tetragonal barium metaplumbate | AM05 | unit cell volume (20 atoms) 317.4 Å³
Mg3Pt17Ga4 (P422) | r2SCAN | unit cell volume (48 atoms) 721.4 Å³
Cr3BC (Cmcm) | r2SCAN | unit cell volume 186.0 Å³ | number of atoms in the cell 20
Ti8GaGe2 (C2/m) | r2SCAN | unit cell volume (22 atoms) 363.0 Å³